Computed values

DFT-r2SCAN gives NbWCr2 (Fm-3m, No. 225) a magnetic moment per formula unit of 0.63 μB. r2SCANh predicts that KNaLa2Ag(BO3)3 (Ima2) has a magnetic moment per formula unit of 0.00 μB.